First-principles data

Cd₂MgSeSTe (Cm)
functional: HSE06
remark: doubtful: it includes the strain energy of another functional's geometry
energy of mixing from MgCd2S2Te and MgCd2Se2Te in the Imm2 structure: 1.324 meV/atom